Calculated properties

Task: estimate the r2SCAN+U result for Ge2VO6 in No. 15.
Answer: effective mass of electrons 9.40 mₑ

Task: estimate the r2SCAN+U result for RbLi2PuCl6 in No. 148.
Answer: onset of opposite-spin states below the top of the valence band 1.95 eV and onset of opposite-spin states above the bottom of the conduction band 1.67 eV

Task: estimate the DFT (r2SCAN) result for Ni15CuZn4 in No. 123.
Answer: Bader partial charge averaged over Ni sites -0.09 e, Bader partial charge averaged over Cu sites 0.05 e and Bader partial charge averaged over Zn sites 0.32 e

Q: What does r2SCAN+rVV10 with HSE06 band edges give for a sulfur vacancy in Sb2S3 in No. 2 (2i site, fractional coordinates 0.28, 0.43, 0.61, growth regime where this defect forms most readily) (remark: further charges may be stable; From another starting structure this defect rearranged the whole cell, so a lower form exists, its energies are upper limits, and its levels may be wrong)?
A: The defect formation energy E^f for a mid-gap Fermi level is 0.68 eV.

Task: estimate the r2SCAN + SOC result for TiMnRh2 in P4/mmm.
Answer: magnetocrystalline anisotropy coefficient -1.82 MJ/m³ and magnetic anisotropy energy (MAE) -0.66 meV per magnetic atom

Q: What does r2SCAN with HSE06 band edges give for a silver vacancy in ordered AgGa0.5Al0.5O2 in No. 164 (in equilibrium with the competing phases the host would decompose into)?
A: The defect formation energy E^f for a mid-gap Fermi level is 1.07 eV.

Task: estimate the DFT (r2SCAN) result for Sc5MgIn4 in No. 47.
Answer: Drude plasma energy ħΩ_p 2.87 eV, Fermi-surface rms average of v_F 3.58 ×10⁵ m/s, resistivity–mean free path product (ρλ) 24.2 ×10⁻¹⁶ Ω m², smallest principal plasma frequency 2.22 eV, ω_p,max 3.34 eV and best-axis ρλ 19.4 ×10⁻¹⁶ Ω m²

Q: What does r2SCAN+U give for MnNb2O6 in C2/m?
A: The incompressibility is 116 GPa.

Q: What does r2SCAN+rVV10 give for Rb2Ag2HgCl6 in No. 166?
A: The 4p orbital population per Rb atom (occupied states) is 6.0, the DOS-weighted average of E − E_VBM over occupied Rb 4p states is -9.91 eV, the 4d orbital population per Ag atom (occupied states) is 9.8, the DOS-weighted average of E − E_VBM over occupied Ag 4d states is -2.33 eV, the 5d orbital population per Hg atom (occupied states) is 10 and the DOS-weighted average of E − E_VBM over occupied Hg 5d states is -5.65 eV.

Q: What does r2SCAN+rVV10 give for Pd3In2Bi2 in No. 166?
A: The mean Bader basin volume V_Bader of Pd is 19.2 Å³, the mean Bader basin volume V_Bader of In is 17.1 Å³ and the mean Bader basin volume V_Bader of Bi is 29.6 Å³.

Q: What does DFT (r2SCAN) give for Ti6MoFe5 in No. 65?
A: The Bader partial charge averaged over Ti sites is 1.18 e, the Bader partial charge averaged over Mo sites is -1.14 e and the Bader partial charge averaged over Fe sites is -1.19 e.

Q: What does DFT (r2SCAN) give for CaMg2S3 in No. 164?
A: The specific heat c_v at 298 K is 0.735 J/(g K).